{"compound": "barium mercury titanium selenide (BaHgTiSe4)", "space_group": "#40", "method": "r²SCAN", "density [g/cc]": 5.47, "E_hull (compound itself excluded from the hull) [meV/atom]": 27, "cohesive energy [eV atom⁻¹]": 3.78}
{"compound": "cobalt gallium germanide (CoGaGe)", "space_group": "#129", "system": "(001)-oriented surface", "method": "RPBE", "C adsorption energy (RPBE) [eV]": 3.18}
{"compound": "Zn3PoBr4", "space_group": "P1", "method": "r²SCAN+rVV10", "calculated band-gap energy [eV]": 2.62}
{"compound": "Ti-In compound TiIn3", "space_group": "#139", "method": "linear response in PBEsol", "electron-phonon coupling strength": 0.19}